DFT results

Calculations on a sheet of InGaSe2 [P-3m1] (1 layer) with PET-OMat-S+D3(BJ) (machine-learned potential) yield a cleaving energy of 0.3 J/m².

With LDA, we obtain for a two-dimensional (2D) nanosheet of TaSe2 (tantalum diselenide) [P63/mmc] (3L) a cleaving energy of 0.2 J/m².

With rev-vdW-DF2, we obtain for a two-dimensional (2D) nanosheet of α-tin monoselenide [Pnma] (4L) (remark: doubtful) a cleaving energy of 0.5 J/m².

With PBE+D3(BJ), we obtain for a two-dimensional (2D) nanosheet of 1T-niobium diselenide (2L) a cleaving energy of 0.6 J/m².

With rev-vdW-DF2, we obtain for a two-dimensional (2D) nanosheet of rhombohedral graphite (carbon) (4L) a cleaving energy of 0.4 J/m².

With LDA, we obtain for a two-dimensional (2D) nanosheet of SnTaSe4 [P2/m] (2L) (remark: doubtful: the cells may differ in a second way, such as a distortion that only some of them made, so their differences needn't come from the stated change) a cleaving energy of 0.3 J/m².

With MACE-MPA-0+D3(BJ) (machine-learned potential), we obtain for a two-dimensional (2D) nanosheet of Bi2SSe2 [R-3m] (1L) a cleaving energy of 0.4 J/m².

With LDA, we obtain for a sheet of alpha-PbO [P4/nmm] (3 layers) a cleaving energy of 0.3 J/m².